DFT results

HSE06 gives triclinic TmMoO4Br [P-1] (remark: 4f levels left out) a calculated min. direct gap of 3.25 eV.

r2SCAN gives La2Au6Ga3 [R-3c] a V_zz at the La nucleus of 7.21 ×10²¹ V/m², an electric field gradient asymmetry η at the lanthanum nucleus of 0.00, a La quadrupolar coupling magnitude of 35.9 MHz, a maximum lanthanum nuclear quadrupole resonance (NQR) frequency of 7.69 MHz, a V_zz at the Ga nucleus of -3.40 ×10²¹ V/m² and an electric field gradient asymmetry η at the gallium nucleus of 0.35.